Simulation summary

| compound | space group | method | conduction-band effective mass [m0] |
|---|---|---|---|
| CdZn4SSe4 | No. 119 | PBEsol | 0.09 |
| KLiFe2Br8 | No. 147 | r2SCAN+U+rVV10 | 23.00 |
| Ba2ZrSnO6 | No. 123 | r2SCAN | 0.33 |
| LiSc(IO3)4 | No. 2 | r2SCAN+rVV10 | 1.20 |
| brownmillerite Sr2In2O5 | - | PBEsol | 0.29 |
| Hf2Pt2AlSb | I-42d | mTASK | 0.71 |
| SrScAgS3 | No. 63 | PBEsol | 0.81 |
| SnV4S8 | No. 216 | r2SCAN | 1.30 |
| P2Se2O9 | No. 9 | r2SCAN | 8.90 |
| Li2InAlS4 | No. 121 | r2SCAN | 0.30 |
| TlMoF6 | No. 12 | r2SCAN+U | 16.00 |
| Ca2MgO3 | P-3m1 | r2SCAN | 0.69 |